Calculated properties

According to r²SCAN+U, the calcium nickel oxide Ca5Ni2O8 (Immm) has a net magnetic moment μ of 0.00 μ_B/atom. According to r²SCAN+rVV10, As1 Rb1 Se3 Sn1 (Cm) has a net magnetic moment μ of 0.00 μ_B/atom. At the PBE level, Tl2MnSnTe4 (I-42m) shows a net magnetic moment μ of 0.00 μ_B/atom. According to r2SCAN, strontium fluoroberyllate (I4_1/a) has a net magnetic moment μ of 0.00 μ_B/atom. At the r2SCAN level, the tungsten manganese carbide W3Mn3C (Fd-3m) shows a net magnetic moment μ of 0.44 μ_B/atom. According to r²SCAN+D4, PtICl (Pc) has a net magnetic moment μ of 0.00 μ_B/atom. According to r²SCAN+rVV10, EuH2 (Pnma) has a net magnetic moment μ of 2.33 μ_B/atom. At the r2SCAN level, the nickel aluminum boride Ni6Al2B (Fm-3m) shows a net magnetic moment μ of 0.00 μ_B/atom. According to r2SCAN, the yttrium nickel gallium germanide Y2Ni2Ga7Ge (I4mm) has a net magnetic moment μ of 0.00 μ_B/atom. At the r2SCAN level, Ba2 O9 Si3 Sr1 (P-1) shows a net magnetic moment μ of 0.00 μ_B/atom. According to r²SCAN+rVV10, Br1 Cl1 Cs1 F1 (Cm) has a net magnetic moment μ of 0.00 μ_B/atom. At the r²SCAN+rVV10 level, the lithium thallium mercury selenide LiTlHgSe2 (I-4m2) shows a net magnetic moment μ of 0.00 μ_B/atom. According to r2SCAN, H6 Ni5 O8 (Im-3m) has a net magnetic moment μ of 0.00 μ_B/atom. At the r2SCAN level, N3I (P21/m) shows a net magnetic moment μ of 0.00 μ_B/atom. According to r²SCAN+U, the magnesium iron fluoride MgFe2F7 (P1) (remark: the magnetic order is undecided) has a net magnetic moment μ of 0.50 μ_B/atom. According to r2SCAN, the scandium aluminum fluoride Sc2Al3F15 (P-6m2) has a net magnetic moment μ of 0.00 μ_B/atom. At the r²SCAN+rVV10 level, Rb2 S4 Si1 Zn1 (C2) shows a net magnetic moment μ of 0.00 μ_B/atom. At the r²SCAN+rVV10 level, Cl2 Cs1 O2 Ta1 (P-62m) shows a net magnetic moment μ of 0.00 μ_B/atom. At the r²SCAN+U level, Sr2MgMoO6 (P21/c) shows a net magnetic moment μ of 0.00 μ_B/atom. According to r²SCAN+rVV10, CsNaHfF6 (Pnma) has a net magnetic moment μ of 0.00 μ_B/atom. According to r2SCAN, CrB-type ThPt has a net magnetic moment μ of 0.00 μ_B/atom. At the r2SCAN level, hexagonal yttrium oxysulphide (P-3m1) shows a net magnetic moment μ of 0.00 μ_B/atom. According to r2SCAN, F1 O1 Rh1 (F-43m) has a net magnetic moment μ of 0.00 μ_B/atom. At the r²SCAN+rVV10 level, tungsten difluoride dioxide (R3m) shows a net magnetic moment μ of 0.00 μ_B/atom.